DFT results

formula & symmetry & system & method & result \\
\hline
BeCdS2 & Pna21, No. 33 & (010) slab & r2SCAN+rVV10 & surface energy γ 0.62 J/m^2 \\
DyCoSi2 & Cmcm & - & DFT-r2SCAN & imaginary part of the dielectric constant due to interband transitions at 0.5 eV 42; imaginary part of the dielectric constant due to interband transitions at 0.75 eV 33; imaginary part of the dielectric constant due to interband transitions at 1 eV 21; imaginary part of the dielectric constant due to interband transitions at 1.25 eV 16; imaginary part of the dielectric constant due to interband transitions at 1.5 eV 14; imaginary part of the dielectric constant due to interband transitions at 2 eV 10 \\
Cu2Pd2Zn & I4/mmm, No. 139 & - & PET-OMat-S (machine-learned potential) & lowest optical-branch frequency at the BZ center (negative for an imaginary mode) 105.3 cm-1 \\
ordered Si0.5Ge0.5 & C2/c, No. 15 & - & r2SCAN+rVV10 & mean atomic volume 21.2 Å3/atom \\